First-principles data

| Crystal | Space group | Case | Theory | Peak thermoelectric power factor per relaxation time at 300 K [×10¹⁰ W/(m K² s)] | Peak thermoelectric power factor per relaxation time at 600 K [×10¹⁰ W/(m K² s)] | Peak thermoelectric power factor per relaxation time at 900 K [×10¹⁰ W/(m K² s)] |
|---|---|---|---|---|---|---|
| Y₂SiO₄(CO₃) | P1̄ | conduction electrons | HSE06+SOC | 17 | 19 | 21 |